With HSE06, we obtain for Ti2Ta3V3O16 (No. 1) a calculated least direct gap of 2.51 eV.

With HSE06, we obtain for Mn5O9F (P1) a calculated least direct gap of 2.31 eV.

Calculations on Mg6Ge2Si (No. 71) with HSE06 yield a calculated least direct gap of 0.79 eV and a calculated band gap with spin-orbit coupling of 0.47 eV.

Calculations on Cs2PuI2Cl4 (No. 139) with HSE06 yield a calculated least direct gap of 2.09 eV.

Calculations on Ta2RuPdSn2 (No. 122) with HSE06 yield a calculated least direct gap of 1.59 eV, a calculated band gap with spin-orbit coupling of 1.07 eV and a calculated least direct gap with spin-orbit coupling of 1.39 eV.

Calculations on lead fluoride (No. 225) with HSE06 yield a calculated least direct gap of 5.86 eV, a calculated band gap with spin-orbit coupling of 5.34 eV and a calculated least direct gap with spin-orbit coupling of 5.47 eV. Experiment gives it a band gap of 5.0 eV (cubic) and a band gap of 5.0 eV (CaF2 type, approximate).

Calculations on zirconium molybdate (No. 164) with GW (G0W0 from r2SCAN) yield a calculated least direct gap of 5.40 eV, a quasiparticle weight at valence top of 0.74, a quasiparticle weight at conduction bottom of 0.79, a calculated band gap with spin-orbit coupling of 5.29 eV and a calculated least direct gap with spin-orbit coupling of 5.35 eV.

Calculations on Zn3TeS2 (No. 44) with HSE06 yield a calculated least direct gap of 2.20 eV.

With HSE06, we obtain for Nd3RuO7 (No. 38) (remark: 4f levels left out) a calculated least direct gap of 2.53 eV.

Calculations on gallium arsenide (No. 58) with HSE06 yield a calculated least direct gap of 1.35 eV and a calculated band gap with spin-orbit coupling of 1.25 eV. Experiment gives GaAs (cubic, F-43m) a band gap of 1.42 eV (direct). Experiment gives GaAs (phase not stated) a band gap of 1.43 eV (E0 gap).

With r2SCAN+U, we obtain for Y2Mo2O7 (No. 88) a calculated least direct gap of 1.26 eV.

With r²SCAN, we obtain for SrZr3CS5 (Cmcm) a calculated least direct gap of 1.30 eV.

Calculations on Na3LiPu2S6 (C2/m) with HSE06 yield a calculated least direct gap of 1.74 eV.

With r2SCAN+rVV10, we obtain for AuAlS2 (Pccm) a calculated least direct gap of 2.03 eV and a calculated band gap with spin-orbit coupling of 1.42 eV.

With HSE06, we obtain for La2O3 (R-3c) a calculated least direct gap of 5.49 eV. Experimentally, La2O3 (C-form, Ia-3) has an optical gap of 5.6 eV (film, onset of strong absorption, UV absorption edge).

With HSE06, we obtain for Rb3PbIn3O8 (No. 166) a calculated least direct gap of 3.08 eV, a calculated band gap with spin-orbit coupling of 3.05 eV and a calculated least direct gap with spin-orbit coupling of 3.07 eV.